DFT results

Ni3EuN3 (Pmm2, orthorhombic)
functional: DFT-r2SCAN
volume of the conventional unit cell (49 atoms): 766.9 Å³

La2TeS2 (P-3m1, trigonal)
functional: r2SCAN+rVV10
volume of the conventional unit cell: 150.6 Å³
number of atoms in the cell: 5

AlN (F-43m)
functional: MACE-MPA-0+D3(BJ) (machine-learned potential)
unit cell volume: 84.01 Å³
number of formula units Z: 4

ZnCu2Au (I-4m2, tetragonal)
functional: TM
unit-cell volume: 106.2 Å³
number of atoms in the cell: 8

V13BaO18 (R-3, rhombohedral)
functional: DFT-HSE06
unit cell volume (hexagonal axes): 1020 Å³
number of atoms in the cell: 96

PbZnF6 (R-3, rhombohedral)
functional: PET-MAD-S 1.6 (machine-learned potential)
cell volume V (hexagonal axes, Z = 3): 332.6 Å³

C31H34Co3O6P3 (P1)
functional: r2SCAN+rVV10
volume of the conventional unit cell (Z = 1): 797.7 Å³
volume per atom: 10.36 Å³

TaTi4C5 (I4/m, tetragonal)
functional: DFT-PBEsol
cell volume (20 atoms): 202.5 Å³

SnLa4GeTe2 (P2/m, monoclinic)
functional: r2SCAN+rVV10
cell volume: 270.3 Å³
number of formula units Z: 1

NiNbSi (P4/nmm, tetragonal)
functional: DFT-r2SCAN
unit cell volume (6 atoms): 80.88 Å³

PtGe2 (Fm-3m, cubic)
functional: DFT-PBEsol
volume of the conventional unit cell: 215.9 Å³
number of formula units Z: 4

Ta2CN (I4_1/amd, tetragonal)
functional: DFT-PBEsol
conventional cell volume: 172.2 Å³
number of atoms in the cell: 16

WNb3 (P4/mmm)
functional: PET-OMat-S (machine-learned potential)
volume of the conventional unit cell (4 atoms): 70.56 Å³

Cu2Ni (P-3m1, trigonal)
functional: PET-OMat-S (machine-learned potential)
unit-cell volume (3 atoms): 34.05 Å³

ZnSiF6 (Fm-3m)
functional: SCAN+rVV10
unit cell volume: 400.6 Å³
number of atoms in the cell: 32
volume per atom: 12.52 Å³

AlHgSc6C2 (P4/mmm, tetragonal)
functional: DFT-PBEsol
volume of the conventional unit cell: 178.9 Å³
number of atoms in the cell: 10